With r²SCAN, we obtain for Ge2 Sb1 Ti5 (No. 140) a calculated band gap with spin-orbit coupling of 0.00 eV.
Calculations on Au2 Mg5 Zn1 (No. 55) with r²SCAN yield a calculated band gap with spin-orbit coupling of 0.00 eV.
With HSE06, we obtain for a random alloy of Ba0.75Ca0.25WO4 (I41/a) a calculated band gap with spin-orbit coupling of 6.12 eV and a calculated gap bowing of 0.22 eV.
With r²SCAN, we obtain for As3 Rh4 Sb1 Sr2 (No. 115) a calculated band gap with spin-orbit coupling of 0.00 eV.
With r²SCAN, we obtain for As1 Hf1 Pd5 (No. 123) a calculated band gap with spin-orbit coupling of 0.00 eV.
With r²SCAN, we obtain for N6 Pa2 Sr3 Zr1 (No. 12) a calculated band gap with spin-orbit coupling of 0.00 eV.
With r²SCAN, we obtain for Au1 Cu1 Sc2 Sn2 (No. 6) a calculated band gap with spin-orbit coupling of 0.00 eV.
With HSE06, we obtain for Hf1 Ni1 Te2 (No. 64) a calculated band gap with spin-orbit coupling of 0.00 eV.
Calculations on Ag1 Mn1 Sr1 Te3 (No. 11) with r2SCAN+rVV10 yield a calculated band gap with spin-orbit coupling of 0.00 eV.
With r²SCAN, we obtain for Al1 Au2 Ca8 (No. 12) a calculated band gap with spin-orbit coupling of 0.00 eV.
With r²SCAN, we obtain for Rb2PaO4 (I4/mmm) a calculated band gap with spin-orbit coupling of 0.00 eV.
With r²SCAN, we obtain for Nb2 Ta3 (No. 139) a calculated band gap with spin-orbit coupling of 0.00 eV.
Calculations on PtCu6 (R-3m) with r²SCAN yield a calculated band gap with spin-orbit coupling of 0.00 eV.
With r2SCAN+rVV10, we obtain for In1 Pt1 Te4 (No. 12) a calculated band gap with spin-orbit coupling of 0.00 eV.
Calculations on HfCoIn (P-62m) with r²SCAN yield a calculated band gap with spin-orbit coupling of 0.00 eV.
Calculations on Ir4 La1 Sr1 (No. 216) with r²SCAN yield a calculated band gap with spin-orbit coupling of 0.00 eV.
Calculations on D019 Co3Pt with r²SCAN yield a calculated band gap with spin-orbit coupling of 0.00 eV.
With HSE06, we obtain for a random alloy of Sc1.5Y0.5O3 (No. 206) a calculated band gap with spin-orbit coupling of 5.75 eV and a calculated least direct gap of 5.77 eV.
With r²SCAN, we obtain for Ir9 Nb2 V1 (No. 123) a calculated band gap with spin-orbit coupling of 0.00 eV.
Calculations on Fr1 Ir1 O3 (No. 194) with HSE06 yield a calculated band gap with spin-orbit coupling of 0.00 eV.
With r²SCAN, we obtain for Ca2 Pt3 Rh1 (No. 166) a calculated band gap with spin-orbit coupling of 0.00 eV.
With r²SCAN, we obtain for C1 Te1 Zr3 (No. 63) a calculated band gap with spin-orbit coupling of 0.00 eV.
With r²SCAN, we obtain for Pt3 Si1 V12 (No. 47) a calculated band gap with spin-orbit coupling of 0.00 eV.
Calculations on In5 Mg1 Pt3 (No. 15) with r²SCAN yield a calculated band gap with spin-orbit coupling of 0.00 eV.
With r2SCAN+rVV10, we obtain for I2 Ir1 La4 Pt1 (No. 10) a calculated band gap with spin-orbit coupling of 0.00 eV.
With r²SCAN, we obtain for Hf1 Mo14 Nb1 (No. 65) a calculated band gap with spin-orbit coupling of 0.00 eV.
Calculations on Al5 Ir2 (No. 66) with r²SCAN yield a calculated band gap with spin-orbit coupling of 0.00 eV.
Calculations on Al1 Pt1 Tm1 (No. 62) with r²SCAN (remark: 4f levels left out) yield a calculated band gap with spin-orbit coupling of 0.00 eV.
Calculations on Fe3 Ir3 Si2 (No. 160) with r²SCAN yield a calculated band gap with spin-orbit coupling of 0.00 eV.
With r²SCAN, we obtain for PdAuSb (I4mm) a calculated band gap with spin-orbit coupling of 0.00 eV.
Calculations on Ba1 Sn5 Te7 (No. 63) with r2SCAN+rVV10 yield a calculated band gap with spin-orbit coupling of 0.00 eV.
Calculations on La8CoRuPt2 (P2/m) with r²SCAN yield a calculated band gap with spin-orbit coupling of 0.00 eV.